rhombohedral PdPt2Bi2 in R-3m, biaxial ε∥ = -2%, (0001) plane | r2SCAN | softest optical mode frequency at q = 0 (negative if unstable): 79.89 1/cm
rhombohedral Hg4ZnSe2Te3 in R3m | PBEsol | softest optical mode frequency at q = 0 (negative if unstable): 16.87 1/cm